Calculations on KZnSb [P63/mmc] with r2SCAN+rVV10 yield a unit cell volume (6 atoms) of 182.5 Å³ and a volume per atom of 30.41 Å³.

With PBEsol, we obtain for chalcopyrite CuInS2 [I-42d] a unit cell volume of 332.0 Å³ and a number of formula units Z of 4.

Calculations on SrSnS<sub>2</sub> [#38] with rVV10 yield a unit cell volume of 204.5 Å³, a number of atoms in the cell of 8 and a volume per atom of 25.57 Å³.

With SOGGA11, we obtain for MoCoNi<sub>2</sub>Si<sub>5</sub> [#44] a unit cell volume (18 atoms) of 252.1 Å³ and a volume per atom of 14.00 Å³.

Calculations on Nb3Rh [Fm-3m] with r2SCAN+SOC yield a unit cell volume of 267.4 Å³ and a number of atoms in the cell of 16.

With r2SCAN, we obtain for Sr2Au5Al [I4mm] a unit cell volume (16 atoms) of 399.0 Å³ and a volume per atom of 24.94 Å³.

Calculations on V4InGaC2 [P-6m2] with r2SCAN yield a unit cell volume of 100.1 Å³ and a number of atoms in the cell of 8.

With vdW-DF3-opt2, we obtain for germanium monohydride (GeH) [#194] a unit cell volume of 169.8 Å³ and a number of atoms in the cell of 8.

Calculations on CaTiIrAl [P-42m] with PBEsol yield a unit cell volume of 266.3 Å³ and a number of formula units Z of 4.

Calculations on Sc<sub>3</sub>Co [#194] with r2SCAN+rVV10 yield a unit cell volume of 151.7 Å³ and a number of formula units Z of 2.

With PBEsol, we obtain for RhSn<sub>4</sub> [#152] a unit cell volume of 342.1 Å³ and a number of formula units Z of 3.

Calculations on Hf<sub>3</sub>TiCN<sub>3</sub> [#38] with r2SCAN yield a unit cell volume of 181.8 Å³ and a number of atoms in the cell of 16.